{"formula": "Rb2Au3Bi", "sg": "R3m, No. 160", "xc": "PBE", "V/N [Å^3/atom]": 35.0}
{"formula": "RbScP2O7", "sg": "R3m, No. 160", "xc": "PBEsol", "pressure coefficient of the highest zone-center phonon frequency [cm⁻¹ per GPa]": 8.50, "Gruneisen parameter of the highest-frequency Gamma-point phonon": 0.84, "pressure coefficient of the highest-frequency Raman mode [cm⁻¹ per GPa]": 8.50, "lowest mode Grüneisen parameter among Γ-point phonons above 50 cm⁻¹": -5.51, "bulk modulus under hydrostatic pressure [GPa]": 108, "frequency of the highest optical mode at q = 0 neglecting LO–TO splitting [cm⁻¹]": 1095}
{"formula": "NaLiCl2", "sg": "Pna21", "xc": "r²SCAN", "density ρ [g/cm^3]": 1.72, "crystal binding energy relative to isolated atoms [eV/atom]": 3.34}
{"formula": "Cs4HfSe4", "sg": "P-421c", "xc": "PBE", "density ρ [g/cm^3]": 4.21, "decomposition energy (negative if stable) [meV per atom]": -22, "crystal binding energy relative to isolated atoms [eV/atom]": 3.51}
{"formula": "Ti2MoPt", "sg": "Fm-3m, No. 225", "xc": "r²SCAN", "electrical resistivity due to phonon scattering at 300 K in the direction of highest conductivity, calculated with r²SCAN [μΩ-cm]": 13.20, "r2SCAN electrical resistivity anisotropy ratio (max/min)": 1, "r2SCAN electron-phonon resistivity at 77 K in the Ziman approximation [μΩ-cm]": 1.51, "r2SCAN relative temperature coefficient of the electron-phonon resistivity, d(ln ρ)/dT, at 300 K [% per K]": 0.38, "r2SCAN Drude scattering time τ at 300 K [fs]": 33.3, "r2SCAN plasma frequency [eV]": 3.33}
{"formula": "NbRh", "sg": "P2/m, No. 10", "xc": "r²SCAN", "density ρ [g/cm^3]": 10.37, "decomposition energy (negative if stable) [meV per atom]": 18, "crystal binding energy relative to isolated atoms [eV/atom]": 6.37, "electronic density of states at the Fermi level N(EF) [per eV per atom]": 0.97}
{"formula": "KBr2", "sg": "I4/mmm, No. 139", "xc": "r2SCAN+rVV10, from the optical spectrum", "Drude plasma frequency [eV]": 3.96}
{"formula": "LiSn2", "sg": "I41/amd, No. 141", "xc": "r²SCAN", "density ρ [g/cm^3]": 5.75, "decomposition energy (negative if stable) [meV per atom]": 107, "crystal binding energy relative to isolated atoms [eV/atom]": 2.81, "electronic density of states at the Fermi level N(EF) [per eV per atom]": 0.41}